C6H8N2NiO4S (Cmcm, no. 63) / r2SCAN+rVV10 and HSE06 / highest polar longitudinal frequency 3501 cm-1
Tl2Ni(SO4)2·6H2O (P21/c) / r2SCAN+U and HSE06 / highest polar longitudinal frequency 3518 cm-1
Li3P7 (P212121) / r²SCAN / highest polar longitudinal frequency 485 cm-1
Na3GaS3 (P21/c) / r²SCAN / highest polar longitudinal frequency 410 cm-1
YAlO3 (Imma) / r²SCAN / highest polar longitudinal frequency 803 cm-1
selenium disulfide (SeS2) (C2, no. 5) / r2SCAN and r2SCAN+rVV10 / highest polar longitudinal frequency 461 cm-1
CsLaZnTe3 (Cmcm) / r2SCAN and r2SCAN+rVV10 / highest polar longitudinal frequency 194 cm-1
Ga2Te2Se (Cc, no. 9) / r2SCAN and r2SCAN+rVV10 / highest polar longitudinal frequency 251 cm-1
Sb2SeS2 (C2/m) / r2SCAN and r2SCAN+rVV10 / highest polar longitudinal frequency 317 cm-1
CaZn2F6 (P-31m) / r²SCAN / highest polar longitudinal frequency 491 cm-1
MnTaO3F (P-1, no. 2) / r2SCAN+U and HSE06 / highest polar longitudinal frequency 1009 cm-1
Li2ZnSnSe4 (Pc, no. 7) / r²SCAN / highest polar longitudinal frequency 362 cm-1
Lu2ZrO5 (Cmcm) / r²SCAN / highest polar longitudinal frequency 775 cm-1
brownmillerite-type Sr2In2O5 / r²SCAN / highest polar longitudinal frequency 658 cm-1
Y4Zr3O12 (P-1, no. 2) / r²SCAN / highest polar longitudinal frequency 715 cm-1
AgCrHfS4 (Imma) / r2SCAN and HSE06 / highest polar longitudinal frequency 368 cm-1
Cu2ZnGeSe2S2 (Pmn2_1, no. 31) / r²SCAN / highest polar longitudinal frequency 374 cm-1
Ho2ZnS4 (Pnma, no. 62) / r²SCAN / highest polar longitudinal frequency 368 cm-1
sodium trititanate (Na2Ti3O7) (P2_1/m, no. 11) / r²SCAN / highest polar longitudinal frequency 955 cm-1
AgCu2TaSe4 (P-42m) / r2SCAN and r2SCAN+rVV10 / highest polar longitudinal frequency 276 cm-1
BaPdF5 (P-1, no. 2) / r²SCAN / highest polar longitudinal frequency 621 cm-1
BaRu2O6 (P-31m, no. 162) / PBEsol+U / highest polar longitudinal frequency 648 cm-1
CoTi(PO4)2 (P-1, no. 2) / r2SCAN+U and HSE06 / highest polar longitudinal frequency 1300 cm-1
BeSnAsP (Cc, no. 9) / r²SCAN / highest polar longitudinal frequency 575 cm-1
K3BeF5 (I4/mcm) / r²SCAN / highest polar longitudinal frequency 894 cm-1
Cs4KLiGa2F12 (R-3m) / r²SCAN / highest polar longitudinal frequency 567 cm-1
Mg3WN4 (Pmn21) / r²SCAN / highest polar longitudinal frequency 917 cm-1
LiGe2N3 (Cmc2_1, no. 36) / r²SCAN / highest polar longitudinal frequency 957 cm-1
NaErSe2 (R-3m) / r²SCAN / highest polar longitudinal frequency 222 cm-1
YBi2O4I (P4/mmm, no. 123) / r²SCAN / highest polar longitudinal frequency 527 cm-1
2H-tungsten diselenide / r2SCAN and r2SCAN+rVV10 / highest polar longitudinal frequency 309 cm-1
PbFCl-type HoSF / r²SCAN / highest polar longitudinal frequency 430 cm-1